Computed values

Heusler LiAg2Sn
functional: DFT (r2SCAN)
highest mode slope: 7.3 cm-1/GPa
highest mode Gruneisen parameter: 1.88
least Gruneisen parameter of modes from 50 cm-1: 1.88
bulk modulus: 69 GPa

Ba2PdPt3Bi4 intermetallic [P-4m2]
functional: r2SCAN+rVV10
interband ε2 (3 eV): 10
interband ε2 (5 eV): 8.3